{"formula": "GeNb3Si2Zr3", "sg": "#189", "xc": "PET-MAD-S 1.6 (machine-learned potential)", "unit-cell volume [Å³]": 164.8, "number of formula units Z": 1}
{"formula": "barium platinum selenide BaPt3Se4", "sg": "#83", "xc": "r²SCAN", "unit-cell volume (8 atoms) [Å³]": 185.6}
{"formula": "H2Ra2S", "sg": "#139", "xc": "HSE06", "cell volume V (Z = 2) [Å³]": 249.6}
{"formula": "half-Heusler FeSbTa", "sg": "#216", "xc": "PET-OMat-S+D3(BJ) (machine-learned potential)", "unit cell volume [Å³]": 204.7, "number of formula units Z": 4}
{"formula": "fcc Ca", "xc": "PBEsol", "unit cell volume [Å³]": 162.4, "number of atoms in the cell": 4}
{"formula": "GeO", "sg": "#198", "xc": "r²SCAN", "unit cell volume [Å³]": 115.2, "number of formula units Z": 4}
{"formula": "manganese cobalt nickel germanide MnCoNiGe", "sg": "#216", "xc": "PBEsol", "unit cell volume [Å³]": 185.3, "number of atoms in the cell": 16}
{"formula": "HgMg3STe3", "sg": "#156", "xc": "PET-OMat-S (machine-learned potential)", "volume of the conventional unit cell [Å³]": 256.0, "number of formula units Z": 1}
{"formula": "Mn5Ga2Si", "sg": "I4/mmm", "xc": "r²SCAN", "cell volume (Z = 2) [Å³]": 205.0, "volume per atom [Å³]": 12.81}
{"formula": "BrCl3Zn2", "sg": "#156", "xc": "PBE+D3(BJ)", "conventional cell volume [Å³]": 133.6, "number of formula units Z": 1}
{"formula": "Co-Ni-Al compound CoNi2Al3", "sg": "#11", "xc": "PBEsol", "unit-cell volume [Å³]": 139.0, "number of formula units Z": 2, "volume per atom [Å³]": 11.58}
{"formula": "Al2As4BGa", "sg": "#25", "xc": "MS1", "unit cell volume (8 atoms) [Å³]": 165.0, "volume per atom [Å³]": 20.62}